Simulation summary

Crystal & Symmetry & Functional & Remark & Result \\
\hline
orthorhombic W$_2$BiErO$_9$ & Pnma, no. 62 & revPBE+D3 & 4f levels left out & computed smallest direct gap 3.16 eV \\
orthorhombic Pu$_2$CsCl$_{11}$ & Ibam, no. 72 & r2SCAN+U & - & computed smallest direct gap 1.25 eV; computed band gap with SOC 1.17 eV \\